ScInAlN$_{3}$ (P3m1, trigonal) by MACE-MPA-0 (machine-learned potential) => volume of the unit cell (6 atoms) 65.93 Å³
CdHgS$_{2}$ (P$\bar{4}$m2, tetragonal) by RPBE => unit cell volume 110.3 Å³, number of formula units Z 1
TaMoS$_{4}$ (P$\bar{6}$m2, hexagonal) by PBE+D3(BJ) => unit cell volume 108.2 Å³, number of atoms in the cell 6
PdFeO$_{2}$ (R$\bar{3}$m, rhombohedral) by r2SCAN (remark: doubtful: the cell may not be fully relaxed) => volume of the unit cell (hexagonal axes, Z = 3) 129.5 Å³
ZrNbCN (P4/mmm, tetragonal) by PET-MAD-S 1.6 (machine-learned potential) => conventional cell volume 47.05 Å³, number of formula units Z 1, volume per atom 11.76 Å³
Ti$_{7}$Ru (I4/mmm, tetragonal) by HSE06 => volume of the unit cell (16 atoms) 260.8 Å³, volume per atom 16.30 Å³
zinc-blende GaP (F-43m) by PBE => volume of the unit cell 166.9 Å³, number of atoms in the cell 8, volume per atom 20.86 Å³
As$_{2}$Se$_{3}$ (C2/m, monoclinic) by PET-OMAD-S+D3(BJ) (machine-learned potential) => unit-cell volume 425.2 Å³, number of formula units Z 4, volume per atom 21.26 Å³
CdZnTe2 (P3m1) by bond-order (force field) => volume of the unit cell 122.8 Å³, number of atoms in the cell 4, volume per atom 30.70 Å³
Mg$_{2}$WPt$_{3}$ (P4/mmm, tetragonal) by WC => unit cell volume 92.60 Å³, number of atoms in the cell 6
Ba$_{2}$PuNbO$_{6}$ (C2/m, monoclinic) by r2SCAN => volume of the conventional unit cell (20 atoms) 313.8 Å³, volume per atom 15.69 Å³
Ba2CoMoO6 (Fm-3m) by PBEsol => unit cell volume 509.6 Å³, number of formula units Z 4
Cu3Au-type Pt$_{3}$Sn by PBEsol => volume of the conventional unit cell 64.31 Å³, number of formula units Z 1, volume per atom 16.08 Å³
CdPt (P$\bar{6}$m2, hexagonal) by PBE => cell volume (2 atoms) 35.20 Å³
SrCa$_{3}$O$_{12}$ (C2, monoclinic) by vdW-DF3-opt2 => unit cell volume 403.4 Å³, number of formula units Z 2
Tl$_{4}$SiS$_{4}$ (P2$_{1}$/c, monoclinic) by r²SCAN+rVV10 => volume of the conventional unit cell (Z = 4) 965.5 Å³